{"formula": "orthorhombic Ti2BaO3F4", "sg": "#42", "xc": "r²SCANh", "cell volume V [Å³]": 591.6, "number of atoms in the cell": 40}
{"formula": "tetragonal HgTa28Te4Se4", "sg": "#111", "xc": "r²SCAN+rVV10", "unit cell volume [Å³]": 773.7, "number of atoms in the cell": 37, "volume per atom [Å³]": 20.91}
{"formula": "orthorhombic CrLaO3", "xc": "r2SCAN", "cell volume (Z = 4) [Å³]": 234.8, "volume per atom [Å³]": 11.74}
{"formula": "monoclinic GeSiCSn", "sg": "#9", "xc": "HISS", "cell volume [Å³]": 278.9, "number of atoms in the cell": 16}
{"formula": "orthorhombic GaIn3As2Sb2", "sg": "#42", "xc": "LDA", "conventional cell volume [Å³]": 931.5, "number of formula units Z": 4}
{"formula": "Ag2ScZr2S6", "sg": "P-31m", "xc": "r2SCAN", "cell volume (Z = 1) [Å³]": 227.3}
{"formula": "cubic Fe4Ti3HfSb4", "sg": "#215", "xc": "r2SCAN", "conventional cell volume [Å³]": 219.7, "number of atoms in the cell": 12}
{"formula": "monoclinic Ni3Se2S4", "sg": "#14", "xc": "r2SCAN", "volume of the unit cell (18 atoms) [Å³]": 331.6}
{"formula": "trigonal AlIn3N4", "sg": "#156", "xc": "PET-OMat-S (machine-learned potential)", "unit-cell volume (8 atoms) [Å³]": 117.4}
{"formula": "cubic ScSe", "sg": "#216", "xc": "PBEsol", "cell volume V [Å³]": 212.4, "number of atoms in the cell": 8, "volume per atom [Å³]": 26.55}
{"formula": "CrNi5", "sg": "P4/mmm", "xc": "PBEsol", "conventional cell volume [Å³]": 62.75, "number of formula units Z": 1}
{"formula": "monoclinic Hg5Mg2S5Se2", "sg": "#8", "xc": "PBEsol", "cell volume (28 atoms) [Å³]": 714.9}
{"formula": "rhombohedral TaGd6O12", "sg": "#148", "xc": "PBEsol", "unit cell volume (hexagonal axes) [Å³]": 785.4, "number of formula units Z": 3}
{"formula": "Au2InBi", "sg": "Pmmm", "xc": "PET-OMat-S (machine-learned potential)", "volume of the unit cell [Å³]": 100.8, "number of formula units Z": 1}
{"formula": "orthorhombic HfSi2C3", "sg": "#44", "xc": "SevenNet-0 (machine-learned potential)", "unit cell volume (Z = 2) [Å³]": 144.4}
{"formula": "hexagonal AlGaYb", "sg": "#194", "xc": "r2SCAN", "unit cell volume [Å³]": 122.2, "number of atoms in the cell": 6}